Crystal; Symmetry; System; Theory; Remark; E(α = 1 μm⁻¹) [eV]
SrCuScS3; Cmcm; -; r2SCAN with independent particles and HSE06's gap, where absorption reaches 1 per μm; by direct transitions alone, 0.66 eV above the indirect gap; 2.54
sodium tungstate; C2/c; gap: HSE06, wavelength: 278, thickness: 500; r2SCAN+rVV10 with independent particles and HSE06's gap, where absorption reaches 1 per μm; by direct transitions alone, 0.03 eV above the indirect gap; 5.50
BeCr12GeO21; R3; gap: own, wavelength: 589, thickness: 500; r2SCAN+U with independent particles and r2SCAN+U's gap, where absorption reaches 1 per μm; by direct transitions alone, 0.24 eV above the indirect gap; 2.82
InSn2SbO8; C2/m; gap: HSE06, wavelength: 589, thickness: 500; r2SCAN with independent particles and HSE06's gap, where absorption reaches 1 per μm; 0.69 eV above the gap; 3.49
BaMgSbH; P4/nmm; -; r2SCAN with independent particles and r2SCAN's gap, where absorption reaches 1 per μm; by direct transitions alone, 0.46 eV above the indirect gap; 1.74
gallium antimonate; P21212; gap: HSE06, wavelength: 532, thickness: 500; r2SCAN with independent particles and HSE06's gap, where absorption reaches 1 per μm; -; 3.47
CdPt(BO3)2; R-3; gap: HSE06, wavelength: 589, thickness: 500; r2SCAN+rVV10 with independent particles and HSE06's gap, where absorption reaches 1 per μm; -; 4.21
B2AsP; I-42d; gap: HSE06, wavelength: 589, thickness: 500; r2SCAN+rVV10 with independent particles and HSE06's gap, where absorption reaches 1 per μm; by direct transitions alone, 2.00 eV above the indirect gap; 3.86
CaAc2HfS6; P21/c; -; r2SCAN with independent particles and HSE06's gap, where absorption reaches 1 per μm; -; 3.30
SnNb2O6; C2/c; -; r2SCAN with independent particles and HSE06's gap, where absorption reaches 1 per μm; by direct transitions alone, 0.13 eV above the indirect gap; 2.63
Ga2Se2S; Cc; -; r2SCAN+rVV10 with independent particles and r2SCAN+rVV10's gap, where absorption reaches 1 per μm; -; 2.25
CuP4S3I; P-1; -; r2SCAN+rVV10 with independent particles and HSE06's gap, where absorption reaches 1 per μm; by direct transitions alone, 0.20 eV above the indirect gap; 2.89
KNaAgPS4; I-4; gap: HSE06, wavelength: 1064, thickness: 500; r2SCAN with independent particles and HSE06's gap, where absorption reaches 1 per μm; by direct transitions alone, 0.47 eV above the indirect gap; 3.67
K2Na2BaP2; R-3m; -; r2SCAN+rVV10 with independent particles and HSE06's gap, where absorption reaches 1 per μm; by direct transitions alone, 0.13 eV above the indirect gap; 1.66
alpha-germanium selenide; -; -; r2SCAN+rVV10 with independent particles and r2SCAN+rVV10's gap, where absorption reaches 1 per μm; -; 1.54
magnesium indium telluride; P-42m; -; r2SCAN with independent particles and rev-vdW-DF2's gap, where absorption reaches 1 per μm; -; 0.93
CaLa2GeCl4; R-3m; -; r2SCAN+rVV10 with independent particles and G0W0's gap, where absorption reaches 1 per μm; by direct transitions alone, 0.17 eV above the indirect gap; 0.87
Ag7ZrF15; Cm; gap: HSE06, wavelength: 808, thickness: 500; r2SCAN with independent particles and HSE06's gap, where absorption reaches 1 per μm; by direct transitions alone, 0.06 eV above the indirect gap; 1.21
barium disulfide; C2/c; -; r2SCAN+rVV10 with independent particles and HSE06's gap, where absorption reaches 1 per μm; by direct transitions alone, 0.22 eV above the indirect gap; 2.93
Na2AuSb; Cmcm; -; r2SCAN+rVV10 with independent particles and HSE06's gap, where absorption reaches 1 per μm; by direct transitions alone, 0.37 eV above the indirect gap; 1.03
Mo2Sb3O9(BO3); P1; -; r2SCAN with independent particles and HSE06's gap, where absorption reaches 1 per μm; by direct transitions alone, 0.21 eV above the indirect gap; 3.29
LiLuC; F-43m; -; r2SCAN+D4 with independent particles and r2SCAN+D4's gap, where absorption reaches 1 per μm; -; 1.07
orthorhombic silicon diphosphide; Pnma; -; r2SCAN with independent particles and HSE06's gap, where absorption reaches 1 per μm; -; 2.36
MgB2H2F6; P-3; gap: HSE06, wavelength: 589, thickness: 500; r2SCAN with independent particles and HSE06's gap, where absorption reaches 1 per μm; by direct transitions alone, 0.29 eV above the indirect gap; 9.59